Calculated properties

| formula | symmetry | theory | remark | result |
|---|---|---|---|---|
| WMoSi3C5 | R3m | PBEsol+DMFT | - | electronic heat capacity coefficient γ 7.46 mJ/(mol K²) |
| Fe₄Rh₃Pt₂ | #12 | r2SCAN | - | energy above hull 64 meV/atom; cohesive energy 5.35 eV/atom; states at Fermi level 0.57 per eV per atom; unenhanced Sommerfeld coefficient 12.15 mJ/(mol K²); density 12.35 g/cm³; formation energy with spin-orbit coupling -0.196 eV/atom |
| Ta₉Nb₂ | #12 | r2SCAN | - | energy above hull 9 meV/atom; cohesive energy 7.68 eV/atom; states at Fermi level 1.26 per eV per atom; unenhanced Sommerfeld coefficient 32.6 mJ/(mol K²); density 15.18 g/cm³; formation energy with spin-orbit coupling 0.000 eV/atom |
| Pt-doped CuSn (Pt on 5/10 Cu sites) | - | r2SCAN | - | volume change on forming from the elements -4.72 %; heat of formation -0.383 eV/atom; energy above competing phases 0.0079 eV/atom |
| glassy Al₀.₈₈Y₀.₀₆₄Ni₀.₀₅₆ | - | r2SCAN | a learned potential made the glass | states at Fermi level 0.38 per eV per atom; bare Sommerfeld coefficient 1.07 ×10⁻⁴ k_B/K per atom |
| CoInSn2Te | P4/mmm | r²SCAN+rVV10 | - | energy above hull 113 meV/atom; cohesive energy 3.48 eV/atom; states at Fermi level 0.12 per eV per atom; unenhanced Sommerfeld coefficient 1.45 mJ/(mol K²); density 7.38 g/cm³; formation energy with spin-orbit coupling -0.059 eV/atom |
| Cs2Al2Sb2O7 | P-3m1 | r2SCAN | - | vibrational entropy (50 K) 47 J/(mol K); vibrational entropy (100 K) 120 J/(mol K); vibrational entropy (200 K) 237 J/(mol K); vibrational entropy (298 K) 328 J/(mol K); vibrational entropy (600 K) 521 J/(mol K); vibrational entropy (1000 K) 679 J/(mol K) |
| ordered TiTa₀.₅Nb₀.₅Te | #99 | PBEsol+DMFT | - | electronic heat capacity coefficient γ 6.168 mJ/(mol K²) |
| Co3Sn5Ge | C2/m | r2SCAN | - | energy above hull 110 meV/atom; cohesive energy 3.73 eV/atom; states at Fermi level 0.25 per eV per atom; unenhanced Sommerfeld coefficient 5.40 mJ/(mol K²); density 7.54 g/cm³; formation energy with spin-orbit coupling 0.088 eV/atom |
| glassy Zr₀.₆₃Ti₀.₃₇ | - | r2SCAN | a learned potential made the glass; some cells are partly ordered | states at Fermi level 1.2 per eV per atom; bare Sommerfeld coefficient 3.5 ×10⁻⁴ k_B/K per atom |
| verneite (Na₂Ca₃Al₂F₁₄) | - | r²SCAN+rVV10, quasi-harmonic to first order, at constant pressure, with the electrons' part, if any | - | heat capacity at constant pressure at 300 K by r2SCAN 441 J/(mol K) |
| CaMgZn₁₇ | #160 | r2SCAN | - | energy above hull 57 meV/atom; cohesive energy 1.63 eV/atom; states at Fermi level 0.27 per eV per atom; unenhanced Sommerfeld coefficient 12.3 mJ/(mol K²); density 6.63 g/cm³ |
| VZrCN | #160 | PBEsol+DMFT | - | electronic heat capacity coefficient γ 5.592 mJ/(mol K²) |
| Rb2Ir2PtGe3 | Cmcm | r²SCAN, harmonic, at constant volume | - | harmonic heat capacity at 298 K by r2SCAN 190.4 J/(mol K) |
| V3W2Mo3 | Immm | r2SCAN | - | energy above hull 7 meV/atom; cohesive energy 5.97 eV/atom; states at Fermi level 0.51 per eV per atom; unenhanced Sommerfeld coefficient 9.68 mJ/(mol K²); density 11.38 g/cm³; formation energy with spin-orbit coupling -0.109 eV/atom |
| Hf₃Ge | #86 | r2SCAN | - | energy above hull 19 meV/atom; cohesive energy 6.26 eV/atom; states at Fermi level 0.76 per eV per atom; unenhanced Sommerfeld coefficient 7.16 mJ/(mol K²); density 12.47 g/cm³; formation energy with spin-orbit coupling -0.520 eV/atom |